First-principles data

r²SCAN run on hexagonal ZnSe, temperature: 300 K finished: cubic anharmonicity of the forces at classical thermal amplitudes as a percentage of the harmonic term = 21, percentage contribution of four-phonon processes to the scattering of heat-carrying phonons = 17, percent of lattice heat conduction due to interband phonon tunneling = 0.00
r²SCAN run on BaMnO2Se (Cmcm), at 600 K finished: cubic anharmonicity of the forces at classical thermal amplitudes as a percentage of the harmonic term = 24, percentage contribution of four-phonon processes to the scattering of heat-carrying phonons = 16, percent of lattice heat conduction due to interband phonon tunneling = 8
r2SCAN+rVV10 run on CrTeSe4 (#10), temperature: 600 K finished: cubic anharmonicity of the forces at classical thermal amplitudes as a percentage of the harmonic term = 23, percentage contribution of four-phonon processes to the scattering of heat-carrying phonons = 9, percent of lattice heat conduction due to interband phonon tunneling = 2
r²SCAN run on GaAlP2 (#115), temperature: 300 K finished: cubic anharmonicity of the forces at classical thermal amplitudes as a percentage of the harmonic term = 15, percentage contribution of four-phonon processes to the scattering of heat-carrying phonons = 6, percent of lattice heat conduction due to interband phonon tunneling = 0.00
r²SCAN run on CoP2 (P21/c), at 600 K finished: cubic anharmonicity of the forces at classical thermal amplitudes as a percentage of the harmonic term = 17, percentage contribution of four-phonon processes to the scattering of heat-carrying phonons = 8, percent of lattice heat conduction due to interband phonon tunneling = 1
r²SCAN run on Ba2(CO3)F2 (#60), temperature: 300 K finished: cubic anharmonicity of the forces at classical thermal amplitudes as a percentage of the harmonic term = 15
r²SCAN run on CaPdPt2O6 (Cmmm), at 600 K finished: cubic anharmonicity of the forces at classical thermal amplitudes as a percentage of the harmonic term = 18, percentage contribution of four-phonon processes to the scattering of heat-carrying phonons = 10, percent of lattice heat conduction due to interband phonon tunneling = 1
r²SCAN run on In3GaP4 (#215), temperature: 600 K finished: cubic anharmonicity of the forces at classical thermal amplitudes as a percentage of the harmonic term = 23, percentage contribution of four-phonon processes to the scattering of heat-carrying phonons = 38, percent of lattice heat conduction due to interband phonon tunneling = 1
r2SCAN+rVV10 run on alpha-MoO3 (#62), temperature: 300 K finished: cubic anharmonicity of the forces at classical thermal amplitudes as a percentage of the harmonic term = 14, percentage contribution of four-phonon processes to the scattering of heat-carrying phonons = 11, percent of lattice heat conduction due to interband phonon tunneling = 4
r²SCAN run on CaCuN (#131), temperature: 300 K finished: cubic anharmonicity of the forces at classical thermal amplitudes as a percentage of the harmonic term = 18, percentage contribution of four-phonon processes to the scattering of heat-carrying phonons = 19, percent of lattice heat conduction due to interband phonon tunneling = 3
r2SCAN+U run on Fe(PO4)F (#15), temperature: 600 K finished: cubic anharmonicity of the forces at classical thermal amplitudes as a percentage of the harmonic term = 27, percentage contribution of four-phonon processes to the scattering of heat-carrying phonons = 25, percent of lattice heat conduction due to interband phonon tunneling = 27
r2SCAN+rVV10 run on Sn5Se4 (P21/c), at 300 K finished: cubic anharmonicity of the forces at classical thermal amplitudes as a percentage of the harmonic term = 23, percentage contribution of four-phonon processes to the scattering of heat-carrying phonons = 17, percent of lattice heat conduction due to interband phonon tunneling = 29
r2SCAN+rVV10 run on Sr3In2As4 (#15), temperature: 300 K finished: cubic anharmonicity of the forces at classical thermal amplitudes as a percentage of the harmonic term = 19, percentage contribution of four-phonon processes to the scattering of heat-carrying phonons = 17, percent of lattice heat conduction due to interband phonon tunneling = 19
r²SCAN run on Hf2Ru3Sb2 (R3m), at 300 K finished: cubic anharmonicity of the forces at classical thermal amplitudes as a percentage of the harmonic term = 12, percentage contribution of four-phonon processes to the scattering of heat-carrying phonons = 3, percent of lattice heat conduction due to interband phonon tunneling = 1
r²SCAN run on pyrite-type MnS2, temperature: 600 K finished: cubic anharmonicity of the forces at classical thermal amplitudes as a percentage of the harmonic term = 30, percentage contribution of four-phonon processes to the scattering of heat-carrying phonons = 10, percent of lattice heat conduction due to interband phonon tunneling = 13
r2SCAN+rVV10 run on Au3TaTe4 (#215), temperature: 300 K finished: cubic anharmonicity of the forces at classical thermal amplitudes as a percentage of the harmonic term = 22, percentage contribution of four-phonon processes to the scattering of heat-carrying phonons = 19, percent of lattice heat conduction due to interband phonon tunneling = 3
r2SCAN+U run on La2MnO6 (#15), temperature: 600 K finished: cubic anharmonicity of the forces at classical thermal amplitudes as a percentage of the harmonic term = 22, percentage contribution of four-phonon processes to the scattering of heat-carrying phonons = 20, percent of lattice heat conduction due to interband phonon tunneling = 27
r2SCAN+rVV10 run on MgInAlTe4 (#82), temperature: 300 K finished: cubic anharmonicity of the forces at classical thermal amplitudes as a percentage of the harmonic term = 20, percentage contribution of four-phonon processes to the scattering of heat-carrying phonons = 9, percent of lattice heat conduction due to interband phonon tunneling = 1
r²SCAN run on alarsite (AlAsO4), temperature: 600 K finished: cubic anharmonicity of the forces at classical thermal amplitudes as a percentage of the harmonic term = 21, percentage contribution of four-phonon processes to the scattering of heat-carrying phonons = 41, percent of lattice heat conduction due to interband phonon tunneling = 31
r2SCAN+U run on Dy2Co(SO4)2(TeO3)2 (#2), temperature: 300 K finished: cubic anharmonicity of the forces at classical thermal amplitudes as a percentage of the harmonic term = 14
r²SCAN run on Pb8Zn(BO3)6 (#148), temperature: 300 K finished: cubic anharmonicity of the forces at classical thermal amplitudes as a percentage of the harmonic term = 15
r²SCAN run on Ca2PtAlO6 (P21/c), at 600 K finished: cubic anharmonicity of the forces at classical thermal amplitudes as a percentage of the harmonic term = 22, percentage contribution of four-phonon processes to the scattering of heat-carrying phonons = 10, percent of lattice heat conduction due to interband phonon tunneling = 15
r2SCAN+U run on AgNiIrF6 (#163), temperature: 300 K finished: cubic anharmonicity of the forces at classical thermal amplitudes as a percentage of the harmonic term = 20, percentage contribution of four-phonon processes to the scattering of heat-carrying phonons = 14, percent of lattice heat conduction due to interband phonon tunneling = 13
r²SCAN run on 2H-AgGaO2, temperature: 600 K finished: cubic anharmonicity of the forces at classical thermal amplitudes as a percentage of the harmonic term = 24, percentage contribution of four-phonon processes to the scattering of heat-carrying phonons = 17, percent of lattice heat conduction due to interband phonon tunneling = 3
r2SCAN+rVV10 run on Ba2SiSe2S2 (P21/m), at 300 K finished: cubic anharmonicity of the forces at classical thermal amplitudes as a percentage of the harmonic term = 18, percentage contribution of four-phonon processes to the scattering of heat-carrying phonons = 28, percent of lattice heat conduction due to interband phonon tunneling = 29
r2SCAN+rVV10 run on Cs2Cr2USe6 (#12), temperature: 300 K finished: cubic anharmonicity of the forces at classical thermal amplitudes as a percentage of the harmonic term = 19, percentage contribution of four-phonon processes to the scattering of heat-carrying phonons = 7, percent of lattice heat conduction due to interband phonon tunneling = 8
r²SCAN run on YPdAs (#62), temperature: 300 K finished: cubic anharmonicity of the forces at classical thermal amplitudes as a percentage of the harmonic term = 18, percentage contribution of four-phonon processes to the scattering of heat-carrying phonons = 12, percent of lattice heat conduction due to interband phonon tunneling = 7
r2SCAN+rVV10 run on Hf2SeS3 (#164), temperature: 600 K finished: cubic anharmonicity of the forces at classical thermal amplitudes as a percentage of the harmonic term = 23, percentage contribution of four-phonon processes to the scattering of heat-carrying phonons = 14, percent of lattice heat conduction due to interband phonon tunneling = 7
r2SCAN+U run on CoPdPt2O6 (Cmmm), at 300 K finished: cubic anharmonicity of the forces at classical thermal amplitudes as a percentage of the harmonic term = 12, percentage contribution of four-phonon processes to the scattering of heat-carrying phonons = 8, percent of lattice heat conduction due to interband phonon tunneling = 1
r²SCAN run on BaZn(SeO3)2 (#14), temperature: 300 K finished: cubic anharmonicity of the forces at classical thermal amplitudes as a percentage of the harmonic term = 17, percentage contribution of four-phonon processes to the scattering of heat-carrying phonons = 33, percent of lattice heat conduction due to interband phonon tunneling = 46
r2SCAN+rVV10 run on Pd(SO4)2 (#12), temperature: 600 K finished: cubic anharmonicity of the forces at classical thermal amplitudes as a percentage of the harmonic term = 19
r²SCAN run on columbite-type ZnV2O6, temperature: 300 K finished: cubic anharmonicity of the forces at classical thermal amplitudes as a percentage of the harmonic term = 15, percentage contribution of four-phonon processes to the scattering of heat-carrying phonons = 9, percent of lattice heat conduction due to interband phonon tunneling = 23